Computed values

| formula | symmetry | system | functional | remark | result |
|---|---|---|---|---|---|
| Sc₃Ir₂In | P4/mmm, no. 123 | - | r2SCAN | - | cell volume per atom 18.7 Å³ per atom |
| Sr₄Bi₂Te | I4̄2d, no. 122 | - | r2SCANh | - | formation enthalpy -1.44 eV atom⁻¹ |
| La₂MnNi₃Sb₄ | P4̄m2, no. 115 | - | r2SCAN | - | magnetic moment per atom 0.00 Bohr magnetons per atom |
| NH₄Ni(HCO₂)Cl₂ | C2/c, no. 15 | - | r2SCAN+U+rVV10 | - | elastic constant C11 25.4 GPa; elastic constant C12 26.8 GPa; elastic constant C13 20.1 GPa; elastic constant C22 47.7 GPa; elastic constant C23 25.4 GPa; elastic constant C33 94.0 GPa |
| Hf₄Ru₃Rh | I4/mmm, no. 139 | - | r2SCAN | - | density of states at the Fermi level 0.49 per eV per atom |
| Os(0001) contact to phosphorene monolayer | - | - | r2SCAN+rVV10 | the sheet didn't stay whole | unrelaxed work of adhesion 3.403 J/m2; interlayer spacing at the contact 2.021 Å; WF of the contact 5.519 eV; ΔE_vac on adding the sheet -1.248 eV |
| margarosanite (Ca₂PbSi₃O₉) | - | - | r2SCAN | - | mean vibrational wavenumber of the Ca sublattice 210 1/cm; mean vibrational wavenumber of the Pb sublattice 78 1/cm; mean vibrational wavenumber of the Si sublattice 583 1/cm; mean vibrational wavenumber of the O sublattice 488 1/cm |
| Cu₂NiSnO₄ | P2/m, no. 10 | at 600 K | r2SCAN+U | - | cutoff frequency for 50% of the phonon heat transport in 100 nm grains 103 1/cm; cutoff frequency for 90% of the phonon heat transport in 100 nm grains 242 1/cm |
| FeNi₃Pd₄ | C2/m, no. 12 | - | r2SCAN | - | μ_Fe 3.42 μ_B |
| MgGa2SnN4 | I-42m | - | r2SCAN + spin-orbit coupling | - | Seebeck coefficient at zero doping and 900 K with 1/τ(E) ∝ DOS(E) -876 μV K⁻¹ |
| Sr₂Zn₇Al | P4̄m2, no. 115 | - | SevenNet-0 (machine-learned potential) | - | softest optical mode frequency at q = 0 (negative if unstable) 40.04 1/cm |
| Mg₇(HAsO₄)₄(AsO₄)₂ | P1̄, no. 2 | - | r2SCAN | - | ratio of bulk to shear moduli (K/G) 1.86; longitudinal sound velocity 6.68 km/s; shear wave velocity 3.74 km/s; average acoustic velocity 4.16 km/s; Debye temperature θ_D 554 K; minimum phonon thermal conductivity 1.6 W/(m K) |
| CaInNbO₅ | C2/c, no. 15 | free holes | r2SCAN + spin-orbit coupling | - | max. power factor/τ (T = 300 K) 13 ×10¹⁰ W/(m K² s); max. power factor/τ (T = 600 K) 19 ×10¹⁰ W/(m K² s); max. power factor/τ (T = 900 K) 21 ×10¹⁰ W/(m K² s) |
| ZrNb | Pmmn | - | r2SCAN | - | interband part of Im ε(ω) at a photon energy of 3 eV 18; interband part of Im ε(ω) at a photon energy of 5 eV 12 |
| Pm₂YSi₂ | P4/mbm, no. 127 | (310) surface plane | r2SCAN | - | work function Φ 3.29 eV |
| Cu₂HgSnSe₂Te₂ | P1, no. 1 | - | PET-OMAD-S (machine-learned potential) | - | cell volume per atom 26.7 Å³ per atom |
| GaZr4Se8 | R-3m | - | r2SCAN+rVV10 | - | Drude plasma frequency 2.11 eV; v_F,rms 3.55 ×10⁵ m/s; resistivity–mean free path product (ρλ) 41.5 ×10⁻¹⁶ Ω m²; min. plasma freq. 0.84 eV; maximum Drude plasma frequency 2.51 eV; ρλ product along the best axis 29.6 ×10⁻¹⁶ Ω m² |
| Ag2Ga3 | Fdd2 | - | r2SCAN | - | Drude plasma frequency 6.03 eV; v_F,rms 9.34 ×10⁵ m/s; resistivity–mean free path product (ρλ) 13.3 ×10⁻¹⁶ Ω m²; min. plasma freq. 5.87 eV; maximum Drude plasma frequency 6.29 eV; ρλ product along the best axis 12.5 ×10⁻¹⁶ Ω m² |
| IrSi in contact with InGaP₂(110) | - | - | r2SCAN | - | energy per unit interface area 1.17 J/m2 |
| Li₂CeMgSe₄ | P2/m, no. 10 | - | r2SCAN | - | rms vibrational amplitude of lithium along a single axis at T = 298 K 0.200 Å; rms vibrational amplitude of cerium along a single axis at T = 298 K 0.095 Å; rms vibrational amplitude of magnesium along a single axis at T = 298 K 0.123 Å; rms vibrational amplitude of selenium along a single axis at T = 298 K 0.105 Å |
| Si₇C | P4̄3m, no. 215 | - | r2SCAN | - | volume-normalized absorption cross section of a small nanosphere in water (400–700 nm) 1.7 μm²/μm³; volume-normalized absorption cross section of a small nanosphere in water (700–1350 nm) 0.92 μm²/μm³ |
| Sm₃Au₃Bi₄ | I4̄3d, no. 220 | at 300 K | r2SCAN+rVV10 | - | cubic anharmonic force as a percentage of the harmonic force at classical thermal displacements 20; percent of lattice heat conduction due to interband phonon tunneling 11 |
| In₄Se₃(100) (Pnnm) on a SrTiO₃(100) (Pm3̄m) substrate | - | - | r2SCAN+rVV10 | - | separation work 0.90 J/m2; smallest cross-interface atomic separation 2.11 Å; interface dipole Δ 2.04 eV |
| zinc-blende InSb | F-43m | neutral Sb vacancy, Sb-rich | r2SCAN+rVV10 | - | formation energy before relaxation 3.14 eV |
| KCeSiS₄ | P2₁, no. 4 | at 600 K | r2SCAN+rVV10 | - | lattice thermal conductivity κ_L in the a direction 0.58 W/(m K); lattice thermal conductivity κ_l in the b direction 0.64 W/(m K); lattice thermal conductivity κ_l in the c direction 0.41 W/(m K) |
| BaPt₂SnAs | P2₁/m, no. 11 | - | r2SCAN | - | 5p orbital population per Ba atom (occupied states) 6.0; occupied Ba 5p band centre relative to E_F -13.41 eV; 5d orbital population per Pt atom (occupied states) 9.1; occupied Pt 5d band centre relative to E_F -3.41 eV; 5s orbital population per Sn atom (occupied states) 1.6; occupied Sn 5s band centre relative to E_F -7.63 eV |
| CaIn₂SnO₆ | R3, no. 146 | - | r2SCAN | - | static k value 11.3 |
| Sc₄Pd₂ZnGa | R3̄m, no. 166 | - | r2SCAN | - | modulus of elasticity in shear 39.7 GPa; modulus of elasticity 105 GPa; lateral contraction ratio ν 0.33; theoretical density 5.99 g cm⁻³; bulk modulus (K) 102 GPa; universal anisotropic index 0.61 |
| NaRhZrO₄ | Imma, no. 74 | self-trapped hole (STH) | r2SCAN | - | trapping energy E_trap 0.28 eV; level position above the VBM 0.90 eV; distortion energy E_dist 0.62 eV |
| Ag7AlF12 | P-1 | - | HSE06 | - | maximum absolute local magnetic moment on Ag (atomic-sphere integration) 0.54 μ_B; maximum absolute local magnetic moment on F (atomic-sphere integration) 0.10 μ_B |
| RbC6HO4Cl2·2H2O | P21/c | - | r2SCAN+rVV10 | - | minimum hydrogen–oxygen bond distance d_min 0.97 Å; minimum carbon–oxygen bond distance d_min 1.23 Å; nearest-neighbour spacing d(C–C) 1.37 Å; minimum carbon–chlorine bond distance d_min 1.72 Å; minimum rubidium–oxygen bond distance d_min 2.87 Å |
| Fe6Zn2C | P4/mmm | - | r2SCAN | - | theoretical density 7.69 g cm⁻³ |